Compound	Symmetry	Method	Magnon bandwidth [meV]
FeLi2O8Pd3	R-3m	r2SCAN meta-GGA	20